First-principles data

| crystal | symmetry | case | functional | result |
|---|---|---|---|---|
| LiGaSeS | I212121 | +1.5% biaxial strain in the (001) plane | PBEsol | lowest ω_opt(Γ) (< 0 if imaginary) 84.25 cm⁻¹; direction-averaged optical dielectric constant 5.521; directionally averaged long-wavelength refractive index 2.350 |
| CdAl2S4 | P-42m | - | PBEsol | lowest ω_opt(Γ) (< 0 if imaginary) 82.34 cm⁻¹; direction-averaged optical dielectric constant 5.300; directionally averaged long-wavelength refractive index 2.302; signed birefringence (nε − nω) -0.002 |